Computed values

Calculations on SbGaS2Te (Imm2) with DFT (PBE) yield a unit cell volume of 646.2 Å³ and a number of formula units Z of 4.
With DFT (r2SCAN), we obtain for SrCa3O4 (R-3m) a unit cell volume (hexagonal axes, 24 atoms) of 349.7 Å³.
With rev-vdW-DF2, we obtain for ScIrSn (#216) a unit cell volume (12 atoms) of 255.1 Å³.
Calculations on Ba3PbTa2O9 (#194) with DFT (PBEsol) yield a unit cell volume (30 atoms) of 497.6 Å³.
With MACE-MPA-0 (machine-learned potential), we obtain for ReMoO6 (#128) (remark: doubtful: the cells may differ in a second way, such as a distortion that only some of them made, so their differences needn't come from the stated change) a unit cell volume of 223.2 Å³, a number of formula units Z of 2 and a volume per atom of 13.95 Å³.
With hybrid DFT (HSE06), we obtain for LaCoIrGe2 (#119) a unit cell volume of 177.7 Å³ and a number of atoms in the cell of 10.
Calculations on AlPbTe3 (#162) with rev-vdW-DF2 yield a unit cell volume of 327.6 Å³ and a number of atoms in the cell of 10.
With DFT (PBEsol), we obtain for Ca4AlCo3O10 (#8) (remark: doubtful: the cells may be in different spin or electronic states, so their differences needn't come from the stated change) a unit cell volume of 407.3 Å³ and a number of formula units Z of 2.
Calculations on MnTcO4 (#2) with r2SCAN+U yield a unit cell volume (12 atoms) of 133.2 Å³.
Calculations on TiMo2Cu (#99) with LAK yield a unit cell volume (Z = 1) of 62.02 Å³.
Calculations on MoSi2-type Zr2Cu with DFT (r2SCAN) yield a unit cell volume of 115.9 Å³ and a number of atoms in the cell of 6.
Calculations on RaN2 (#15) with r2SCAN-L yield a unit cell volume of 240.8 Å³, a number of formula units Z of 4 and a volume per atom of 20.07 Å³.
With r2SCAN+rVV10, we obtain for WMo2O7 (#7) a unit cell volume (80 atoms) of 919.2 Å³.
With r2SCAN+rVV10, we obtain for FeB-type ThSi a unit cell volume of 193.4 Å³, a number of formula units Z of 4 and a volume per atom of 24.17 Å³.
Calculations on Co2FeAl (#123) with DFT (r2SCAN) yield a unit cell volume (4 atoms) of 45.64 Å³ and a volume per atom of 11.41 Å³.
Calculations on Ti2Sn2PtS10 (#164) with rVV10 yield a unit cell volume (Z = 1) of 318.4 Å³ and a volume per atom of 21.23 Å³.
With MACE-MPA-0 (machine-learned potential), we obtain for Zr5RuCo4 (#123) a unit cell volume of 165.6 Å³, a number of formula units Z of 1 and a volume per atom of 16.56 Å³.
With r2SCAN+rVV10, we obtain for BiInS3 (#11) a unit cell volume of 248.4 Å³ and a number of atoms in the cell of 10.
With PBEsol0, we obtain for Al5P3Sb2 (R3m) a unit cell volume (hexagonal axes) of 701.1 Å³ and a number of formula units Z of 3.
Calculations on SnO (#15) with optB86b-vdW yield a unit cell volume (Z = 8) of 338.7 Å³.
With DFT (PBEsol), we obtain for ZnIn3PTe4 (#1) a unit cell volume (9 atoms) of 278.4 Å³.
With DFT (r2SCAN), we obtain for Hf2InC MAX phase (#194) a unit cell volume (8 atoms) of 140.6 Å³ and a volume per atom of 17.58 Å³.
With PET-MAD-S 1.6 (machine-learned potential), we obtain for LaSO (#64) a unit cell volume (24 atoms) of 465.4 Å³.
Calculations on Zn2PBr (#33) with hybrid DFT (HSE06) yield a unit cell volume of 386.7 Å³ and a number of formula units Z of 4.
With DFT (r2SCAN), we obtain for TiVMnFe (#216) a unit cell volume of 213.1 Å³ and a number of atoms in the cell of 16.
With rev-vdW-DF2, we obtain for WMoSeTe3 (#156) a unit cell volume of 144.7 Å³ and a number of atoms in the cell of 6.
With DFT (r2SCAN), we obtain for NbPtCu4 (#216) a unit cell volume of 308.8 Å³ and a number of atoms in the cell of 24.
Calculations on PbSiGe2 (C2/m) with DFT (r2SCAN) yield a unit cell volume (16 atoms) of 417.3 Å³ and a volume per atom of 26.08 Å³.
Calculations on SrPd2Ge2 (Fmmm) with DFT (PBEsol) yield a unit cell volume (Z = 4) of 388.7 Å³.
Calculations on TaNbC2 (P63/mmc) with DFT (r2SCAN) yield a unit cell volume of 89.20 Å³ and a number of formula units Z of 2.
Calculations on Rb2KZrOF5 (#107) with DFT (PBEsol) yield a unit cell volume (Z = 2) of 381.2 Å³ and a volume per atom of 19.06 Å³.
Calculations on Hf2TiPd2Al5 (#127) with DFT (r2SCAN) yield a unit cell volume (Z = 2) of 336.0 Å³ and a volume per atom of 16.80 Å³.